Calculated properties

DFT (r2SCAN) predicts that Mn2NiCuAs2 in P-4m2, no. 115 has a shear modulus of elasticity of 42 GPa and a Young modulus of 112 GPa.
DFT (r2SCAN) predicts that GdTa3Ge in Pmmn has a bulk modulus K of 130 GPa.
PBEsol gives Si: the Si(001) surface with 2 Br and 2 Si added, structure f9dd32 a ΔE vs. initial structure of -0.06 eV.
r2SCAN+rVV10 with independent particles and HSE06's gap, where absorption reaches 1 per μm predicts that CsSnBr3 in Cmcm, no. 63 (remark: by direct transitions alone, 0.10 eV above the indirect gap) has an optical absorption edge taken at α = 1 μm⁻¹ of 2.67 eV.
DFT (r2SCAN) predicts that LuOs2 in Fd-3m, no. 227 has a mass per unit volume of 17.76 g cm⁻³, an atomization energy per atom of 7.20 eV per atom and an electronic DOS g(EF) of 1.01 per eV per atom.
DFT (PBE) gives InGaAsSb in R3m an average DOS within approximately ±0.2 eV of the Fermi level of 0.103 states/eV per atom.
DFT (PBEsol) predicts that zinc blende AlSb (at p = 1 GPa) has a cell parameter a of 6.119 Å, a mass per unit volume of 4.312 g cm⁻³, an average nearest-neighbor distance of 2.650 Å, a shortest Al–neighbor distance in the first coordination shell of 2.650 Å, a longest Al bond length in the first coordination shell of 2.650 Å and a volume strain εV of -1.756 %. Experimentally, AlSb (cubic, F-43m) at ambient pressure has a density of 4.26 g/cm³ (298 K). Experimentally, AlSb (zincblende, F-43m) at ambient pressure has a = 6.136 Å (298 K).
r2SCAN, of the electrons alone predicts that La2GeI2 in R-3m, no. 166 has a birefringence magnitude of 1.280 and a refraction index of 3.190.
DFT (PBEsol) predicts that Sr2CaNBi in P4/mmm, no. 123 has a mass per unit volume of 5.563 g cm⁻³, an average nearest-neighbor distance of 2.723 Å, an average bond length from Ca to its 2 closest atoms of 2.439 Å and an average bond length from Sr to its 2 closest atoms of 2.589 Å.
DFT (r2SCAN) gives Ac2IrHg in R3m, no. 160 a total magnetic moment per atom of 0.00 μB per atom.
r2SCAN+U gives NaLiMn2O5 in P-1, no. 2 (remark: the magnetic order is undecided) a largest local moment of 2.59 μ_B, a μ_0M_s of 0.75 T and an energy of the lowest non-ferromagnetic order relative to the ferromagnetic state of 0.0 meV per magnetic atom.
DFT (r2SCAN) predicts that NiSiAs in Pbca, no. 61 has a total magnetic moment per atom of 0.00 μB per atom.